{"formula": "CoPbF6", "sg": "R-3", "xc": "LDA", "remark": "doubtful: it includes the strain energy of another functional's geometry", "formation energy [eV per atom]": -2.03}